First-principles data

With r²SCAN, we obtain for Sr4PdO6 (R-3c) a Fröhlich polaron constant α of conduction electrons of 4.35, an electron polaron binding energy Ep of 226 meV, a hole Fröhlich parameter αh of 3.47, a binding energy E_pol of a hole polaron of 176 meV and a m_pol (holes) of 3.8 m_e.
With r²SCAN, we obtain for SrTiO3 (P21/m) a Fröhlich polaron constant α of conduction electrons of 6.96, a hole Fröhlich parameter αh of 4.95, a binding energy E_pol of a hole polaron of 338 meV and an average ħω_LO of 64 meV.
With r²SCAN, we obtain for ScNbCo2Sb2 (#31) a Fröhlich polaron constant α of conduction electrons of 0.466, an electron polaron binding energy Ep of 17 meV, an electron polaron mass of 1.6 m_e, a hole Fröhlich parameter αh of 0.470, a binding energy E_pol of a hole polaron of 17 meV and a m_pol (holes) of 1.3 m_e.
With r²SCAN, we obtain for AgCu2TaS4 (#111) a Fröhlich polaron constant α of conduction electrons of 0.277, an electron polaron binding energy Ep of 9.5 meV, an electron polaron mass of 1.2 m_e, a hole Fröhlich parameter αh of 0.252, a binding energy E_pol of a hole polaron of 8.6 meV and a m_pol (holes) of 0.98 m_e.
Calculations on BaLaCuSeS2 (Cmcm) with r2SCAN+rVV10 and r2SCAN yield a Fröhlich polaron constant α of conduction electrons of 1.86, an electron polaron binding energy Ep of 51 meV, an electron polaron mass of 1.0 m_e, a hole Fröhlich parameter αh of 2.22, a binding energy E_pol of a hole polaron of 61 meV and a m_pol (holes) of 1.6 m_e.
Calculations on perovskite sodium zinc fluoride with r²SCAN yield a Fröhlich polaron constant α of conduction electrons of 4.33, an electron polaron binding energy Ep of 208 meV, an electron polaron mass of 1.4 m_e and an average ħω_LO of 45 meV.
Calculations on KCuSe (#194) with r²SCAN yield a Fröhlich polaron constant α of conduction electrons of 0.502, an electron polaron binding energy Ep of 11 meV, an electron polaron mass of 0.13 m_e, a hole Fröhlich parameter αh of 0.976 and a binding energy E_pol of a hole polaron of 22 meV.
Calculations on Na6CdCl8 (#225) with r²SCAN yield a Fröhlich polaron constant α of conduction electrons of 3.20, an electron polaron binding energy Ep of 105 meV, an electron polaron mass of 1.0 m_e and an average ħω_LO of 31 meV.
With r²SCAN, we obtain for BaAg2GeS4 (I222) a Fröhlich polaron constant α of conduction electrons of 1.15, an electron polaron binding energy Ep of 26 meV, an electron polaron mass of 0.34 m_e, a hole Fröhlich parameter αh of 1.50, a binding energy E_pol of a hole polaron of 34 meV and a m_pol (holes) of 0.63 m_e.
Calculations on lanthanum tantalate (#88) with r²SCAN yield a Fröhlich polaron constant α of conduction electrons of 6.14 and an average ħω_LO of 59 meV.
With r²SCAN, we obtain for ordered In0.5Al0.5BO3 (#148) a Fröhlich polaron constant α of conduction electrons of 2.11, an electron polaron binding energy Ep of 173 meV, an electron polaron mass of 0.96 m_e, a hole Fröhlich parameter αh of 4.94, a binding energy E_pol of a hole polaron of 424 meV and an average ħω_LO of 80 meV.
Calculations on β-tungsten hexachloride with r2SCAN+rVV10 and r2SCAN yield a Fröhlich polaron constant α of conduction electrons of 1.63, an electron polaron binding energy Ep of 61 meV, an electron polaron mass of 1.5 m_e, a hole Fröhlich parameter αh of 2.11, a binding energy E_pol of a hole polaron of 79 meV and a m_pol (holes) of 3.0 m_e.
Calculations on Li8Ta2O9 (#2) with r²SCAN yield a Fröhlich polaron constant α of conduction electrons of 3.94, an electron polaron binding energy Ep of 342 meV and an average ħω_LO of 81 meV.
Calculations on Pb2SiS4 (P21/c) with r²SCAN yield a Fröhlich polaron constant α of conduction electrons of 2.70, an electron polaron binding energy Ep of 55 meV, an electron polaron mass of 1.2 m_e, a hole Fröhlich parameter αh of 5.07, a binding energy E_pol of a hole polaron of 108 meV and an average ħω_LO of 20 meV.
Calculations on Mg2Ge2As3P (C2) with r²SCAN yield a Fröhlich polaron constant α of conduction electrons of 0.131, an electron polaron binding energy Ep of 5.3 meV, an electron polaron mass of 0.14 m_e, a hole Fröhlich parameter αh of 0.203 and a binding energy E_pol of a hole polaron of 8.2 meV.
With r²SCAN, we obtain for Ba3PdAl10O20 (C2/m) a Fröhlich polaron constant α of conduction electrons of 19.3, a hole Fröhlich parameter αh of 8.77 and an average ħω_LO of 54 meV.
Calculations on Ca4SbAsO (#107) with r²SCAN yield a Fröhlich polaron constant α of conduction electrons of 0.973, an electron polaron binding energy Ep of 32 meV, an electron polaron mass of 0.34 m_e, a hole Fröhlich parameter αh of 1.22, a binding energy E_pol of a hole polaron of 40 meV and a m_pol (holes) of 0.57 m_e.
Calculations on Mg3InGaO6 (#160) with r²SCAN yield a Fröhlich polaron constant α of conduction electrons of 1.49, an electron polaron binding energy Ep of 106 meV, an electron polaron mass of 0.43 m_e, a hole Fröhlich parameter αh of 5.99 and an average ħω_LO of 70 meV.
Calculations on Rb2SnO2 (#19) with r²SCAN yield a Fröhlich polaron constant α of conduction electrons of 4.76, an electron polaron binding energy Ep of 144 meV, a hole Fröhlich parameter αh of 5.24, a binding energy E_pol of a hole polaron of 160 meV, a m_pol (holes) of 8.0 m_e and an average ħω_LO of 28 meV.
Calculations on Rb3BiO3 (#198) with r²SCAN yield a Fröhlich polaron constant α of conduction electrons of 6.21, a hole Fröhlich parameter αh of 18.4 and an average ħω_LO of 31 meV.
Calculations on Ba3SmInS6 (#167) with r2SCAN+rVV10 and r2SCAN yield a Fröhlich polaron constant α of conduction electrons of 1.74, an electron polaron binding energy Ep of 58 meV, an electron polaron mass of 0.71 m_e, a hole Fröhlich parameter αh of 3.03, a binding energy E_pol of a hole polaron of 105 meV and a m_pol (holes) of 3.5 m_e.
With r2SCAN+rVV10 and r2SCAN, we obtain for Ge2O3(SO4) (#31) a Fröhlich polaron constant α of conduction electrons of 2.28, an electron polaron binding energy Ep of 137 meV, an electron polaron mass of 0.87 m_e, a hole Fröhlich parameter αh of 16.1 and an average ħω_LO of 58 meV.
With r2SCAN+rVV10 and r2SCAN, we obtain for cadmium selenide (#160) a Fröhlich polaron constant α of conduction electrons of 0.375, an electron polaron binding energy Ep of 9.6 meV, an electron polaron mass of 0.10 m_e, a hole Fröhlich parameter αh of 0.988, a binding energy E_pol of a hole polaron of 26 meV and an average ħω_LO of 26 meV.
Calculations on K2CuVS4 (Fddd) with r2SCAN+rVV10 and r2SCAN yield a Fröhlich polaron constant α of conduction electrons of 3.06, an electron polaron binding energy Ep of 74 meV, an electron polaron mass of 4.4 m_e, a hole Fröhlich parameter αh of 2.98, a binding energy E_pol of a hole polaron of 71 meV and a m_pol (holes) of 3.8 m_e.
Calculations on La4N2Se3 (#12) with r2SCAN+rVV10 and r2SCAN yield a Fröhlich polaron constant α of conduction electrons of 1.92, an electron polaron binding energy Ep of 65 meV, an electron polaron mass of 1.0 m_e and an average ħω_LO of 34 meV.
Calculations on Ca5TiN4F2 (#38) with r²SCAN yield a Fröhlich polaron constant α of conduction electrons of 1.67, an electron polaron binding energy Ep of 109 meV, an electron polaron mass of 0.96 m_e and an average ħω_LO of 64 meV.
Calculations on BaHo2PdO5 (#127) with r²SCAN yield a Fröhlich polaron constant α of conduction electrons of 4.75, an electron polaron binding energy Ep of 257 meV, a hole Fröhlich parameter αh of 4.33, a binding energy E_pol of a hole polaron of 232 meV and an average ħω_LO of 50 meV.
With r²SCAN, we obtain for Bi3W2SbO12 (#1) a Fröhlich polaron constant α of conduction electrons of 3.53, an electron polaron binding energy Ep of 192 meV, a hole Fröhlich parameter αh of 5.77 and an average ħω_LO of 51 meV.
With r²SCAN, we obtain for Cu3VTeS3 (#160) a Fröhlich polaron constant α of conduction electrons of 0.182, an electron polaron binding energy Ep of 6.6 meV, an electron polaron mass of 1.8 m_e, a hole Fröhlich parameter αh of 0.107, a binding energy E_pol of a hole polaron of 3.9 meV and a m_pol (holes) of 0.69 m_e.
With r²SCAN, we obtain for Al4SnO7 (#31) a Fröhlich polaron constant α of conduction electrons of 2.34, an electron polaron binding energy Ep of 154 meV, an electron polaron mass of 1.0 m_e, a hole Fröhlich parameter αh of 5.26, a binding energy E_pol of a hole polaron of 365 meV and an average ħω_LO of 64 meV.
With r²SCAN, we obtain for NaCuO (#139) a Fröhlich polaron constant α of conduction electrons of 1.20, an electron polaron binding energy Ep of 48 meV, an electron polaron mass of 0.83 m_e and an average ħω_LO of 40 meV.
Calculations on Ba2Mg2As3 (C2/m) with r2SCAN+rVV10 and r2SCAN yield a Fröhlich polaron constant α of conduction electrons of 1.13, an electron polaron binding energy Ep of 26 meV, an electron polaron mass of 0.77 m_e, a hole Fröhlich parameter αh of 1.21, a binding energy E_pol of a hole polaron of 27 meV and a m_pol (holes) of 0.85 m_e.